Zn$_2$TeSe [Cm, No. 8], for T = 600 K by r2SCAN+rVV10 → 50% thermal conductivity accumulation frequency at 100 nm grain size 49 1/cm, 90% thermal conductivity accumulation frequency at 100 nm grain size 101 1/cm
layered perovskite BaLa$_2$In$_2$O$_7$, for T = 300 K by r²SCAN → 50% thermal conductivity accumulation frequency at 100 nm grain size 55 1/cm, 90% thermal conductivity accumulation frequency at 100 nm grain size 259 1/cm
sodium pentasulfide [Pnma, No. 62], for T = 300 K by r²SCAN → 50% thermal conductivity accumulation frequency at 100 nm grain size 42 1/cm, 90% thermal conductivity accumulation frequency at 100 nm grain size 95 1/cm
Ba$_2$BiCmO$_6$ [P2$_1$/c, No. 14], for T = 300 K by r²SCAN → 50% thermal conductivity accumulation frequency at 100 nm grain size 72 1/cm, 90% thermal conductivity accumulation frequency at 100 nm grain size 280 1/cm